{"formula": "K2TiSb2Se6", "sg": "C2/m", "xc": "r2SCAN+rVV10 shifted to the HSE06 gap", "calculated optical absorption onset relative to Eg [eV]": 0.05, "direct absorption onset at α = 10 μm⁻¹ [eV]": 1.09, "limiting efficiency of a 0.5-micrometre-thick solar cell based on the direct absorption spectrum [%]": 29.7}
{"formula": "Mn6O7F5", "sg": "C2", "xc": "r2SCAN+U", "calculated bandgap energy [eV]": 1.10}
{"formula": "Na2CoAlO4", "sg": "Imma", "xc": "r²SCAN", "bulk elastic modulus [GPa]": 170}
{"formula": "Sr2RhAg2", "sg": "C2/m", "xc": "r²SCAN", "N_4d(EF) of Sr in states/(eV·Sr atom)": 0.37, "N_4d(EF) of Rh in states/(eV·Rh atom)": 0.50, "N_4d(EF) of Ag in states/(eV·Ag atom)": 0.044}
{"formula": "a-Zn0.46Ga0.35Sn0.19O1.36", "xc": "r2SCAN+rVV10", "remark": "a learned potential made the glass", "harmonic vibrational heat capacity per unit mass at 500 K [J/g·K]": 0.536, "harmonic vibrational heat capacity per unit mass at 600 K [J/g·K]": 0.553}
{"formula": "BaCa2Mg", "sg": "I4/mmm", "xc": "r²SCAN", "ρ × λ (worst axis) [×10⁻¹⁶ Ω m²]": 28.8}
{"formula": "Ca2RuH6", "sg": "Fm-3m", "case": "evaluated at temperature T = 300 K", "xc": "r²SCAN", "lattice contribution to the thermal conductivity with 100 nm grains [W/m-K]": 11, "ρc_v [MJ/(m³ K)]": 1.95}
{"formula": "U2SbTe", "sg": "R-3m", "case": "(10-14) face", "xc": "RPBE", "DFT-RPBE adsorption energy Ead of molecularly adsorbed N2 [eV]": -0.37}